DFT results

## Gd<sub>2</sub>Au<sub>2</sub>In (space group P4/mbm)
DFT-r2SCAN results
remark: the magnetic order is undecided
total spin moment: 14.83 μB per formula unit

## Hf<sub>4</sub>GaC<sub>3</sub> (space group P6<sub>3</sub>/mmc)
DFT-r2SCAN results
total spin moment: 0.00 μB per formula unit

## Hf<sub>2</sub>CoPdCu<sub>2</sub>Al<sub>2</sub> (space group P-4m2)
DFT-r2SCAN results
total spin moment: 0.00 μB per formula unit

## AgVF<sub>7</sub> (space group P2<sub>1</sub>)
r²SCAN+U results
total spin moment: 1.00 μB per formula unit

## Fe<sub>3</sub>N (space group C222<sub>1</sub>)
DFT-r2SCAN results
total spin moment: 0.00 μB per formula unit

## CaB<sub>2</sub>C<sub>6</sub> (space group Fmm2)
DFT-HSE06 results
total spin moment: 0.00 μB per formula unit

## MnCrO<sub>4</sub> (space group P2<sub>1</sub>/c)
PBE+U results
total spin moment: 5.00 μB per formula unit

## Gd<sub>3</sub>Ru<sub>2</sub>IrGa<sub>8</sub> (space group Immm)
PBE+U results
remark: another spin order may be lower
total spin moment: 21.52 μB per formula unit